| Crystal | Symmetry | Case | lab value | Method | Remark | Result |
|---|---|---|---|---|---|---|
| tetragonal SnSi$_{11}$ | P$\bar{4}$m2 | cell parameters taken from GeSi$_{11}$ | - | TPSS | - | calculated VBM–CBM gap 0.22 eV |
| Pt3Cd2In2 | R-3m | - | - | the Boltzmann equation for a metal (r²SCAN, scaled by Ziman's formula, with PBEsol's spin-orbit correction) | - | Ziman resistivity ρ$_{e}$-ph at T = 77 K (r²SCAN plus SOC correction, if any) 2.02 μΩ-cm |
| orthorhombic WSi$_{3}$C$_{4}$ | Amm2 | (001) biaxial strain, ε$_{∥}$ = -4.5%, ε$_{⊥}$ = 0 | - | DFT (r2SCAN) | - | lowest zone-centre optic mode frequency (negative when imaginary) 136.2 cm⁻¹ |
| Al$_{2}$FeO$_{4}$ spinel | - | - | formation enthalpy = -1995.3 kJ/mol (298 K) | vdW-DF2 | - | E$_{f}$ -2.75 eV per atom |
| monoclinic TiZr$_{4}$Pb$_{5}$O$_{15}$ | Cm | oxygen monovacancy ($\mathrm{V_{O}}$), 4b site (0.16, 0.24, 0.12), under growth conditions most favorable to the defect | - | r²SCAN with HSE06 band edges | further charges may be stable | formation energy in the +2 charge state with the Fermi level at the valence band maximum -3.12 eV; formation energy in the +1 charge state with the Fermi level at the valence band maximum -0.03 eV; formation energy in the 0 charge state with the Fermi level at the valence band maximum 2.88 eV |
| monoclinic Au$_{2}$PtF$_{8}$ | P2$_{1}$/c | - | - | DFT (r2SCAN) | - | volume magnetization μ$_{0M}$ 0.16 T |
| orthorhombic ZnHo$_{2}$S$_{4}$ (100) surface | Pnma | terminated by Ho over 2 S, from the bulk band edges | - | hybrid DFT (HSE06) | 4f levels left out | conduction band minimum below the vacuum level 3.80 eV |
| monoclinic RuTi$_{4}$S$_{8}$ | C2/m | - | - | DFT (r2SCAN) | - | C46 -5.9 GPa |
| Ca3PtSn3 | C2/m | - | - | DFT (r2SCAN) | - | E$_{f}$ -0.86 eV per atom |
| tetragonal MoY$_{2}$SiO$_{8}$ | I$\bar{4}$ | - | - | DFT (r2SCAN) | - | conduction-band effective mass parallel to the ab plane 2.3 m_e |
| monoclinic Ga$_{3}$AgZr$_{3}$ | C2/m | - | - | DFT (r2SCAN) | - | D(E$_{F}$) 0.56 per eV per atom |
| Mg3Sc3Zn2Al | P-62m | - | - | DFT (PBEsol) | - | lowest zone-centre optic mode frequency (negative when imaginary) 99.05 cm⁻¹ |
| NiSc4N4H | I4/mmm | - | - | Meep, on r²SCAN | - | wire-grid extinction ratio (ER) at λ = 193 nm 34.9 dB; WGP transmittance at 193 nm 25 % |
| monoclinic Zr$_{3}$Ba$_{2}$O$_{8}$ (110) surface | C2/m | d$_{slab}$ = 11.5 Å | - | HSEsol | - | calculated VBM–CBM gap 5.02 eV |
| monoclinic HfO$_{2}$ | P2$_{1}$/c | complex of a carbon-for-oxygen substitution and a tungsten-for-hafnium substitution ($\mathrm{C_{O}}$–$\mathrm{W_{Hf}}$) | - | hybrid DFT (HSE06) | some electrons of C_O–W_Hf(-4) may be the host's own; C_O–W_Hf can rearrange into a lower defect | binding energy E$_{b}$ (energy cost of separating the pair) for $\mathrm{C_{O}}$′′ + $\mathrm{W_{Hf}}$′ + e⁻ → ($\mathrm{C_{O}}$-$\mathrm{W_{Hf}}$)′′′′ -0.11 eV |
| orthorhombic Gd$_{2}$CN$_{3}$I | Cmmm | - | - | hybrid DFT (HSE06) | - | calculated minimum direct band gap 2.63 eV; calculated band gap with SOC 2.63 eV |
| orthorhombic CuYO$_{3}$ | Pbcm | temp. 600 K | - | DFT (r2SCAN) | - | lattice thermal conductivity (κ$_{l}$) along [100] 4.1 W/m·K; κ$_{L}$ along b 4.1 W/m·K; κ$_{lat}$ (c axis) 6.9 W/m·K |
| interface between Ag(111) and rock salt-structured LiF(110) | - | - | - | r²SCAN+rVV10 | this method failed a lab check: a work of adhesion's change between two substrates | work of separation W$_{sep}$ 0.470 J m⁻²; adhesion work (no more than twice the surface energy of the metal) 0.469 J m⁻²; contact angle 128 degrees |
| orthorhombic BaMg2N4SrZn2 | Amm2, no. 38 | - | - | DFT (PBEsol) | - | E$_{f}$ -0.28 eV per atom |
| tetragonal Sc$_{2}$TeO$_{6}$ | P4$_{2}$/mnm | - | - | DFT (r2SCAN) | - | conduction-band effective mass parallel to the ab plane 6.5 m_e; electron effective mass along c 0.70 m_e |
| Hf6O | P-31m | - | - | DFT (r2SCAN) | - | wavelength of the dip in R(λ) 620 nm; reflectance at the dip 50 % |
| Hf5TiIn6 | Immm | - | - | DFT (r2SCAN) | - | calculated band gap with SOC 0.00 eV |
| BaLaPdSe3 | Cmcm | - | - | r²SCAN+rVV10 | - | Ba-site V$_{zz}$ -2.71 ×10²¹ V/m²; barium electric field gradient (EFG) asymmetry parameter 0.58; size of the Ba NMR quadrupolar coupling C$_{Q}$ 15.5 MHz; frequency of the uppermost Ba NQR line 8.17 MHz; La-site V$_{zz}$ 2.01 ×10²¹ V/m²; lanthanum electric field gradient (EFG) asymmetry parameter 0.17 |
| triclinic C$_{20}$H$_{22}$B$_{2}$N$_{2}$O$_{14}$ | P$\bar{1}$ | - | - | r²SCAN+rVV10 | - | hull distance 185 meV per atom; atomisation energy per atom 5.10 eV per atom; theoretical density 1.70 g/cm^3 |
| Ca2LaNbO6 | R3 | La on Nb's site | - | r²SCAN with HSE06 band edges | further charges may be stable | zero-phonon transition energy for electron capture by the q = -1 defect 3.94 eV; E$_{rel}$ (e⁻ capture at q = -1) 1.24 eV; average phonon energy ⟨ħω⟩ for electron trapping at a defect of charge -1 49 meV; classical NMP barrier (e⁻ capture, initial charge state -1) 1.48 eV; emission peak energy for radiative electron capture in charge state -1 2.70 eV; full width at half maximum of the emission band at 300 K for electron capture at charge -1 0.67 eV |
| rhombohedral AgPd$_{2}$IrSc$_{4}$ | R$\bar{3}$m | - | - | DFT (r2SCAN) | - | number of 4d electrons per silver atom in filled states 9.7; centroid of the occupied Ag 4d PDOS (E$_{F}$ = 0) -5.59 eV |
| Ru2Cu | P-6m2 | on the lattice of Ru2Rh | - | DFT (PBEsol) | - | lowest zone-centre optic mode frequency (negative when imaginary) 58.86 cm⁻¹ |
| monoclinic TiAl$_{4}$O$_{8}$ | C2/m | titanium-on-aluminum antisite ($\mathrm{Ti_{Al}}$), most favourable growth environment for this defect, position 4i, (x, y, z) = (0.24, 0, 0.63) | - | r²SCAN with HSE06 band edges | further charges may be stable; Its formation energy is below zero at every Fermi level, so either the crystal takes up this defect in bulk, or a competing phase that would limit it isn't listed | formation energy in the +1 charge state with the Fermi level at the valence band maximum -3.48 eV |
| rhombohedral SnSr$_{4}$O$_{6}$ | R$\bar{3}$c | conduction electrons | - | r²SCAN + SOC | - | peak τ-scaled power factor σS²/τ at 300 K 2.5 ×10¹⁰ W/(m K² s); peak τ-scaled power factor σS²/τ at 600 K 6.9 ×10¹⁰ W/(m K² s); peak τ-scaled power factor σS²/τ at 900 K 12 ×10¹⁰ W/(m K² s) |
| tetragonal HfCu$_{4}$S$_{4}$ | I$\bar{4}$2m | - | - | r²SCAN + SOC | - | spin-orbit split-off energy 0.12 eV; spin splitting of the valence band 15 meV; valence-band linear Rashba/Dresselhaus spin-splitting coefficient 0.20 eV Å; conduction band spin-splitting energy 0.00 meV |
| chalcopyrite SnZnP$_{2}$ | - | - | - | revPBE | the highest polar mode's | ω$_{TO}$(Γ) 331 cm⁻¹ |
| cubic NbTl$_{3}$S$_{4}$ | I$\bar{4}$3m | - | - | r²SCAN+rVV10 | - | frequency of the uppermost S NQR line 1.95 MHz |